Computed values

Formula & Symmetry & Functional & Result \\
\hline
MgMnP2O7 & P-1 & r²SCAN+U & effective mass of holes in the [1−10] direction 6.6 m₀ \\
C16H16O4S & P-1 & r²SCAN+rVV10 & hole mass 6° off the a-axis 3.1 m₀; hole mass 14° off the (010) normal 5.2 m₀ \\
CsPCl6 & R-3m & r²SCAN+rVV10 & in-plane (ab) hole effective mass 3.1 m₀; hole effective mass along the c axis 1.6 m₀ \\
Li2TlAlTe4 & I-4 & r²SCAN+rVV10 & in-plane (ab) hole effective mass 0.87 m₀; hole effective mass along the c axis 0.76 m₀ \\
Sr4Sb2O & P21/m & r²SCAN+rVV10 & effective mass of holes at 19° to the c-axis 0.21 m₀; effective hole mass along a direction tilted 19° from the normal to the b–c plane 1.6 m₀; hole effective mass along [010] 2.0 m₀ \\
C9H14N2O2 & P-1 & r²SCAN+rVV10 & effective mass of holes at 2° to the c-axis 2.1 m₀; effective hole mass along a direction tilted 4° from the normal to the b–c plane 14 m₀ \\
Li2PbRuF8 & C2/m & r2SCAN & effective mass of holes at 5° to the c-axis 11 m₀; effective hole mass along a direction tilted 5° from the normal to the b–c plane 26 m₀; hole effective mass along [010] 27 m₀ \\
ZnCoO3 & C2/c & r²SCAN+U & hole effective mass at 2 degrees from the direction perpendicular to the ab plane 2.0 m₀; hole mass 2° off the a-axis 15 m₀; hole effective mass along [010] 22 m₀ \\
K3LaU2Te6 & C2/m & r²SCAN+rVV10 & hole mass 12° off the a-axis 29 m₀; hole effective mass along [010] 33 m₀ \\
CuSbS2 & Pnma & r²SCAN+rVV10 & effective hole mass parallel to a 1.3 m₀; hole effective mass along the c axis 1.3 m₀; hole effective mass along [010] 1.4 m₀ \\
Ag3Sc3ZrSe8 & R-3m & r2SCAN & in-plane (ab) hole effective mass 0.29 m₀; hole effective mass along the c axis 0.90 m₀ \\
LaTiNbO6 & C2 & r2SCAN & effective mass of holes at 7° to the c-axis 2.9 m₀; effective hole mass along a direction tilted 7° from the normal to the b–c plane 5.4 m₀; hole effective mass along [010] 6.5 m₀ \\